Simulation summary

With r2SCAN meta-GGA, we obtain for PdAl₂ (space group Fm3̄m, cubic) a K0 of 121 GPa.
Calculations on SrHf₂CoP₄ (space group P2₁/m, monoclinic) with r2SCAN meta-GGA yield a ρ of 6.91 g cm⁻³, an energy relative to competing phases of 131 meV per atom, an E_coh of 5.16 eV/atom and a density of states at the Fermi energy of 0.22 per eV per atom.